Computed values

Crystal; Case; Functional; Substitution energy E_sub [eV]
HfZrTaS6; P substituting for S (next to 1 Hf and 2 Zr) in a sheet, 1 in 18; PET-OMat-S (machine-learned potential); 1.87